GGA-PBEsol gives Nd3SiN in Pm-3m (remark: another spin order may be lower) a magnetic moment per formula unit of 10.81 μB.

r²SCAN+rVV10 gives CsAu in Pm-3m a magnetic moment of 0.00 μB/formula unit.

LDA predicts that Pt2 Se3 Te3 V1 in Cm, monoclinic (remark: another spin order may be lower) has a total magnetic moment of 1.52 μB/formula unit.

r²SCAN predicts that anatase HfO2 in I41/amd, tetragonal has a net moment per formula unit of 0.00 μB.

GGA-PBEsol gives Ta2Co3Ga in P63/mmc a total magnetic moment of 0.00 μB per formula unit.

r²SCAN+rVV10 gives wurtzite-derived Mg2SbN3 in Cmc21 a net magnetic moment of 0.00 μB/formula unit.

r²SCAN predicts that Ag1 Cd3 in P-6m2, hexagonal has a magnetic moment of 0.00 μB per formula unit.

r²SCAN gives Ni1 Sb1 V1 in Pnma, orthorhombic a total spin moment per formula unit of 0.00 μB.

r²SCAN gives LaLu2O3N in Pnma a total magnetic moment of 0.00 μB per formula unit.

r²SCAN gives Mn4 Nb2 O9 in P-3c1, trigonal (remark: in its own antiferromagnetic order) a net moment of 0.00 μB/formula unit.

r²SCAN predicts that Ag1 Ga3 Sc3 in C2/m, monoclinic has a total spin moment of 0.23 μB/formula unit.

r²SCAN gives Mn1 Ni1 Pt1 in P3m1, trigonal (remark: not the ground state) a total spin moment of 4.87 μB/formula unit.

r²SCAN predicts that Hf3 Sb2 in I4/mmm, tetragonal has a net magnetic moment of 0.00 μB per formula unit.

r²SCAN+rVV10 gives F25 Li2 Mg22 N7 in P4/mmm, tetragonal a net magnetic moment of 0.00 μB per formula unit.

r²SCAN gives Ba1 Be2 O8 P2 in P-3, trigonal a magnetic moment of 0.00 μB per formula unit.

r²SCAN gives In1 Pt2 Sc2 in C2/c, monoclinic a net moment of 0.00 μB/formula unit.

r²SCAN gives Sc2 Tl1 in P63/mmc, hexagonal a magnetic moment of 1.00 μB per formula unit.

r²SCAN gives H6 La1 Ni3 in R-3m, rhombohedral a total spin moment of 0.00 μB per formula unit.

GGA-PBE predicts that Ir2 Lu5 S2 Sc2 in Imm2, orthorhombic has a magnetic moment of 0.00 μB/formula unit.

AM05 gives Mn2 W1 in C2/m, monoclinic (remark: another spin order may be lower) a net magnetic moment of 2.32 μB/formula unit.

r²SCAN predicts that Ca5 Hg3 in I4/mcm, tetragonal has a net magnetic moment of 0.00 μB per formula unit.

r²SCAN gives Co1 Si1 Y1 in P4/nmm, tetragonal (remark: the magnetic order is undecided) a net magnetic moment of 0.27 μB/formula unit.

WC gives Be5 Fe1 in F-43m, cubic (remark: other calculations of this phase find no net moment) a net magnetic moment of 1.38 μB per formula unit.

r²SCAN predicts that Nb1 W4 in I4/m, tetragonal has a net magnetic moment of 0.00 μB per formula unit.

rev-vdW-DF2 gives Cl1 Lu1 O1 in P4/nmm, tetragonal a total spin moment of 0.00 μB per formula unit.

r²SCAN gives Rh3P2 in P-4m2 a net magnetic moment of 0.00 μB/formula unit.

r²SCAN+U predicts that Br3 Ce1 Rb1 in Pnma, orthorhombic has a magnetic moment of 2.0 μB per formula unit.

LDA predicts that Co1 Ir3 Ru2 in Amm2, orthorhombic (remark: another spin order may be lower) has a total spin moment of 0.57 μB per formula unit.

WC gives Ag1 Au1 Ce2 Ge2 in P3m1, trigonal (remark: another spin order may be lower) a net magnetic moment of 1.95 μB per formula unit.

r²SCAN predicts that Fe4Co4SiGe3 in P-1 (remark: doubtful: this method may have relaxed the cell to another structure than the given one; another spin order may be lower) has a total magnetic moment of 14.52 μB per formula unit.

r²SCAN gives H6 La1 Rh4 in P-6m2, hexagonal a total spin moment of 0.00 μB per formula unit.

r²SCAN gives Be1 Lu2 O6 Si1 in P21/c, monoclinic a net magnetic moment of 0.00 μB/formula unit.